First-principles data

Cs3BaPb2F9 (P-3m1) by r2SCAN with spin–orbit coupling → spin-orbit-induced spin splitting in the valence band 0.00 meV, k-linear spin-splitting coefficient of the valence band 0.00 eV Å, SOC-induced conduction-band spin splitting 0.00 meV, spin-splitting parameter α of the conduction band 0.00 eV Å
cubic In2SrO4 (Fd-3m) by r2SCAN with spin–orbit coupling → spin-orbit-induced spin splitting in the valence band 0.00 meV, k-linear spin-splitting coefficient of the valence band 0.00 eV Å, SOC-induced conduction-band spin splitting 0.00 meV, spin-splitting parameter α of the conduction band 0.00 eV Å
trigonal HgKSbBr6 (P312) by r2SCAN with spin–orbit coupling → spin-orbit-induced spin splitting in the valence band 16 meV, k-linear spin-splitting coefficient of the valence band 0.10 eV Å, SOC-induced conduction-band spin splitting 0.00 meV
C16H14O5 (P-1) by r2SCAN with spin–orbit coupling → spin-orbit-induced spin splitting in the valence band 0.00 meV, k-linear spin-splitting coefficient of the valence band 0.00 eV Å, SOC-induced conduction-band spin splitting 0.00 meV, spin-splitting parameter α of the conduction band 0.00 eV Å
Lu2Te3 (Fddd) by r2SCAN with spin–orbit coupling → spin-orbit-induced spin splitting in the valence band 0.00 meV, k-linear spin-splitting coefficient of the valence band 0.00 eV Å, SOC-induced conduction-band spin splitting 0.00 meV, spin-splitting parameter α of the conduction band 0.00 eV Å
monoclinic Sr3B2Se6 (C2/c) by r2SCAN with spin–orbit coupling → spin-orbit-induced spin splitting in the valence band 0.00 meV, k-linear spin-splitting coefficient of the valence band 0.00 eV Å, SOC-induced conduction-band spin splitting 0.00 meV, spin-splitting parameter α of the conduction band 0.00 eV Å
tetragonal Nb2SrLiO6F (I-4m2) by r2SCAN with spin–orbit coupling → spin-orbit-induced spin splitting in the valence band 0.00 meV, SOC-induced conduction-band spin splitting 0.00 meV
rhombohedral AgScSe2O8 (R-3) by r2SCAN with spin–orbit coupling → spin-orbit-induced spin splitting in the valence band 0.00 meV, k-linear spin-splitting coefficient of the valence band 0.00 eV Å, SOC-induced conduction-band spin splitting 0.00 meV, spin-splitting parameter α of the conduction band 0.00 eV Å